Calculations on In2Rh6C (space group P4/mmm, no. 123) with DFT-r2SCAN yield an energy above the ground-state hull of 64 meV per atom, an atomisation energy per atom of 5.20 eV/atom, a D(E_F) of 0.90 per eV per atom, a bare Sommerfeld coefficient of 18.99 mJ/(mol K²) and a density of 11.09 g/cc.

Calculations on Pt4CuAl3 (space group I4/mmm) with DFT-r2SCAN yield an energy above the ground-state hull of 31 meV per atom, an atomisation energy per atom of 5.58 eV/atom, a D(E_F) of 0.19 per eV per atom, a bare Sommerfeld coefficient of 3.52 mJ/(mol K²), a density of 13.67 g/cc and a formation energy E_f calculated with spin–orbit coupling (SOC) of -0.873 eV/atom.

Calculations on Nb7SrO9 (space group P4/mmm, no. 123) with DFT-r2SCAN yield an energy above the ground-state hull of 0.0 meV per atom, an atomisation energy per atom of 6.76 eV/atom, a D(E_F) of 0.23 per eV per atom, a bare Sommerfeld coefficient of 9.2 mJ/(mol K²) and a density of 6.77 g/cc.

With DFT-r2SCAN, we obtain for MnWSc (space group Imma, no. 74) an energy above the ground-state hull of 115 meV per atom, an atomisation energy per atom of 5.03 eV/atom, a D(E_F) of 0.79 per eV per atom, a bare Sommerfeld coefficient of 5.55 mJ/(mol K²), a density of 9.31 g/cc and a formation energy E_f calculated with spin–orbit coupling (SOC) of 0.054 eV/atom.

With DFT-r2SCAN, we obtain for AuPtPd6 (space group C2/m, no. 12) an energy above the ground-state hull of 8 meV per atom, an atomisation energy per atom of 4.25 eV/atom, a D(E_F) of 1.25 per eV per atom, a bare Sommerfeld coefficient of 23.52 mJ/(mol K²), a density of 13.98 g/cc and a formation energy E_f calculated with spin–orbit coupling (SOC) of -0.042 eV/atom.

With DFT-r2SCAN, we obtain for Ir2NiTe4 (space group Fd-3m, no. 227) an energy above the ground-state hull of 2 meV per atom, an atomisation energy per atom of 4.29 eV/atom, a D(E_F) of 0.24 per eV per atom, a bare Sommerfeld coefficient of 4.06 mJ/(mol K²), a density of 9.83 g/cc and a formation energy E_f calculated with spin–orbit coupling (SOC) of -0.280 eV/atom.

Calculations on Ni9ScLa2 (space group R-3m, no. 166) with DFT-r2SCAN yield an energy above the ground-state hull of 53 meV per atom, an atomisation energy per atom of 4.74 eV/atom, a D(E_F) of 0.66 per eV per atom, a bare Sommerfeld coefficient of 18.6 mJ/(mol K²) and a density of 8.19 g/cc.

With DFT-r2SCAN, we obtain for Al2Pd3Sc (space group P4/mmm, no. 123) an energy above the ground-state hull of 50 meV per atom, an atomisation energy per atom of 4.82 eV/atom, a D(E_F) of 0.42 per eV per atom, a bare Sommerfeld coefficient of 5.94 mJ/(mol K²) and a density of 7.54 g/cc.

Calculations on Pd3Hf2Sc (space group Imma, no. 74) with DFT-r2SCAN yield an energy above the ground-state hull of 55 meV per atom, an atomisation energy per atom of 5.55 eV/atom, a D(E_F) of 0.80 per eV per atom, a bare Sommerfeld coefficient of 11.28 mJ/(mol K²), a density of 10.91 g/cc and a formation energy E_f calculated with spin–orbit coupling (SOC) of -0.706 eV/atom.

Calculations on Cu7Si2 (space group P-3m1) with DFT-r2SCAN yield an energy above the ground-state hull of 57 meV per atom, an atomisation energy per atom of 4.09 eV/atom, a D(E_F) of 0.24 per eV per atom, a bare Sommerfeld coefficient of 5.04 mJ/(mol K²) and a density of 7.93 g/cc.

With r²SCAN+rVV10, we obtain for InAuMnTe3 (space group Cmcm, no. 63) an energy above the ground-state hull of 73 meV per atom, an atomisation energy per atom of 3.21 eV/atom, a D(E_F) of 0.31 per eV per atom, a bare Sommerfeld coefficient of 4.44 mJ/(mol K²), a density of 7.87 g/cc and a formation energy E_f calculated with spin–orbit coupling (SOC) of -0.304 eV/atom.

Calculations on U3BiO4 (space group P4/mmm, no. 123) with r²SCAN+U yield an energy above the ground-state hull of 4 meV per atom, a D(E_F) of 0.37 per eV per atom, a bare Sommerfeld coefficient of 7.04 mJ/(mol K²), a density of 11.17 g/cc and a Fermi-level density of states g(E_F) in the presence of SOC of 0.46 per eV per atom.

Calculations on RuYB4 (space group Pbam, no. 55) with DFT-r2SCAN yield an energy above the ground-state hull of 0.0 meV per atom, an atomisation energy per atom of 6.55 eV/atom, a D(E_F) of 0.13 per eV per atom, a bare Sommerfeld coefficient of 1.92 mJ/(mol K²) and a density of 6.37 g/cc.

Calculations on MgRh4 (space group I4/m) with DFT-r2SCAN yield an energy above the ground-state hull of 50 meV per atom, an atomisation energy per atom of 4.86 eV/atom, a D(E_F) of 0.93 per eV per atom, a bare Sommerfeld coefficient of 11.00 mJ/(mol K²) and a density of 10.25 g/cc.

Calculations on Ga3Ag2 (space group C2/c, no. 15) with DFT-r2SCAN yield an energy above the ground-state hull of 89 meV per atom, an atomisation energy per atom of 2.77 eV/atom, a D(E_F) of 0.30 per eV per atom, a bare Sommerfeld coefficient of 3.55 mJ/(mol K²) and a density of 7.67 g/cc.

With DFT-r2SCAN, we obtain for LaIrAl4 (space group Cmcm) an energy above the ground-state hull of 69 meV per atom, an atomisation energy per atom of 4.97 eV/atom, a D(E_F) of 0.33 per eV per atom, a bare Sommerfeld coefficient of 4.68 mJ/(mol K²), a density of 6.23 g/cc and a formation energy E_f calculated with spin–orbit coupling (SOC) of -0.724 eV/atom.

With DFT-r2SCAN, we obtain for Rh2Ti3Si3 (space group Cmcm, no. 63) an energy above the ground-state hull of 53 meV per atom, an atomisation energy per atom of 5.78 eV/atom, a D(E_F) of 0.66 per eV per atom, a bare Sommerfeld coefficient of 12.48 mJ/(mol K²) and a density of 6.13 g/cc.

With DFT-r2SCAN, we obtain for Zr6Co2Sn (space group Immm) an energy above the ground-state hull of 116 meV per atom, an atomisation energy per atom of 5.42 eV/atom, a D(E_F) of 0.99 per eV per atom, a bare Sommerfeld coefficient of 21.06 mJ/(mol K²), a density of 7.08 g/cc and a formation energy E_f calculated with spin–orbit coupling (SOC) of -0.215 eV/atom.

Calculations on RuZr2 (space group P4/mmm, no. 123) with DFT-r2SCAN yield an energy above the ground-state hull of 22 meV per atom, an atomisation energy per atom of 6.35 eV/atom, a D(E_F) of 0.57 per eV per atom, a bare Sommerfeld coefficient of 4.05 mJ/(mol K²) and a density of 8.20 g/cc.

Calculations on Rh9MoV2 (space group R3m, no. 160) with DFT-r2SCAN yield an energy above the ground-state hull of 6 meV per atom, an atomisation energy per atom of 5.69 eV/atom, a D(E_F) of 0.60 per eV per atom, a bare Sommerfeld coefficient of 17.0 mJ/(mol K²) and a density of 11.4 g/cc.

With r²SCAN+rVV10, we obtain for Sn4PTe2Se (space group P2/m, no. 10) an energy above the ground-state hull of 63 meV per atom, an atomisation energy per atom of 3.35 eV/atom, a D(E_F) of 0.31 per eV per atom, a bare Sommerfeld coefficient of 5.92 mJ/(mol K²), a density of 6.36 g/cc and a formation energy E_f calculated with spin–orbit coupling (SOC) of -0.204 eV/atom.

With DFT-r2SCAN, we obtain for ordered Sc2BiAs0.5P0.5 (space group P2/m, no. 10) an energy above the ground-state hull of 41 meV per atom, an atomisation energy per atom of 4.57 eV/atom, a D(E_F) of 0.22 per eV per atom, a bare Sommerfeld coefficient of 2.04 mJ/(mol K²), a density of 6.33 g/cc and a formation energy E_f calculated with spin–orbit coupling (SOC) of -1.201 eV/atom.

Calculations on Ga4Pd3La2Ge (space group P-4m2, no. 115) with DFT-r2SCAN yield an energy above the ground-state hull of 47 meV per atom, an atomisation energy per atom of 4.35 eV/atom, a D(E_F) of 0.56 per eV per atom, a bare Sommerfeld coefficient of 13.1 mJ/(mol K²) and a density of 7.97 g/cc.

With DFT-r2SCAN, we obtain for Al3Sr3Si2 (space group Cmcm, no. 63) an energy above the ground-state hull of 45 meV per atom, an atomisation energy per atom of 3.59 eV/atom, a D(E_F) of 0.35 per eV per atom, a bare Sommerfeld coefficient of 6.48 mJ/(mol K²) and a density of 3.10 g/cc.

Calculations on UTcNi2 (space group P4/mmm) with DFT-r2SCAN yield an energy above the ground-state hull of 0.0 meV per atom, an atomisation energy per atom of 5.49 eV/atom, a D(E_F) of 0.89 per eV per atom, a bare Sommerfeld coefficient of 8.40 mJ/(mol K²), a density of 13.23 g/cc and a formation energy E_f calculated with spin–orbit coupling (SOC) of -0.278 eV/atom.

Calculations on Y2NiPt4Si3 (space group P-4m2) with DFT-r2SCAN yield an energy above the ground-state hull of 59 meV per atom, an atomisation energy per atom of 6.02 eV/atom, a D(E_F) of 0.61 per eV per atom, a bare Sommerfeld coefficient of 14.3 mJ/(mol K²), a density of 10.75 g/cc and a formation energy E_f calculated with spin–orbit coupling (SOC) of -1.047 eV/atom.

With DFT-r2SCAN, we obtain for IrRuScSi2 (space group I-4m2, no. 119) an energy above the ground-state hull of 12 meV per atom, an atomisation energy per atom of 6.35 eV/atom, a D(E_F) of 0.31 per eV per atom, a bare Sommerfeld coefficient of 3.60 mJ/(mol K²), a density of 8.38 g/cc and a formation energy E_f calculated with spin–orbit coupling (SOC) of -0.983 eV/atom.

Calculations on Ru10MnNb5B4 (space group P4/m, no. 83) with DFT-r2SCAN yield an energy above the ground-state hull of 0.0 meV per atom, an atomisation energy per atom of 6.65 eV/atom, a D(E_F) of 0.36 per eV per atom, a bare Sommerfeld coefficient of 17.0 mJ/(mol K²) and a density of 10.02 g/cc.

With DFT-r2SCAN, we obtain for GaTi2Zr (space group P2/m, no. 10) an energy above the ground-state hull of 94 meV per atom, an atomisation energy per atom of 4.78 eV/atom, a D(E_F) of 0.84 per eV per atom, a bare Sommerfeld coefficient of 7.96 mJ/(mol K²) and a density of 5.92 g/cc.

Calculations on MnAg3Cl2F6 (space group C2/m, no. 12) with r²SCAN+U yield an energy above the ground-state hull of 0.0 meV per atom, a D(E_F) of 0.32 per eV per atom, a bare Sommerfeld coefficient of 8.9 mJ/(mol K²) and a density of 4.95 g/cc.

Calculations on ZnSc6Se5 (space group C2/m) with DFT-r2SCAN yield an energy above the ground-state hull of 12 meV per atom, an atomisation energy per atom of 4.77 eV/atom, a D(E_F) of 0.37 per eV per atom, a bare Sommerfeld coefficient of 10.3 mJ/(mol K²) and a density of 4.94 g/cc.

With DFT-r2SCAN, we obtain for ZnCuNi2 (space group P4/mmm, no. 123) an energy above the ground-state hull of 28 meV per atom, an atomisation energy per atom of 3.77 eV/atom, a D(E_F) of 0.24 per eV per atom, a bare Sommerfeld coefficient of 2.28 mJ/(mol K²) and a density of 9.14 g/cc.